formula  space group  theory  isochoric heat capacity (50 K) [J/(mol K)]  isochoric heat capacity (100 K) [J/(mol K)]  isochoric heat capacity (200 K) [J/(mol K)]  isochoric heat capacity (298 K) [J/(mol K)]  isochoric heat capacity (600 K) [J/(mol K)]  isochoric heat capacity (1000 K) [J/(mol K)]
EuFe2P2  #139  r2SCAN  29.5  64.0  99.5  112.0  121.5  123.5